Simulation summary

We ran HSE06 on catangasite (Ca3Ga3TaSi2O14) and found that its cell volume V (23 atoms) is 285.2 Å³.
When Cd3MgZnSeTe4 in C222 is calculated with r²SCAN, the cell volume V is 1289 Å³ and the number of formula units Z is 4.
We ran r²SCAN+rVV10 on C14H11NO4S in P-1 and found that its cell volume V is 626.8 Å³ and its number of atoms in the cell is 62.
When Ca5(BO3)3F in Cm is calculated with GGA-PBEsol, the cell volume V is 446.8 Å³ and the number of atoms in the cell is 36.